Compound; Symmetry; Method; Result
ordered Ta₀.₂₅Nb₀.₇₅S₂; R3m; optPBE-vdW; formation energy -1.21 eV per atom
TiTaB₃(170) slab; Cmcm; DFT-PBEsol; work function φ 4.72 eV